First-principles data

According to r²SCAN, AgMn₃Cr₈S₁₆ (R3m, no. 160) has an E_hull of 0.0 meV/atom, a cohesive energy E_c of 4.16 eV/atom, a N(E_F) of 0.26 per eV per atom, a bare electronic specific heat coefficient γ of 17.1 mJ/(mol K²) and a density ρ of 3.84 g/cm^3.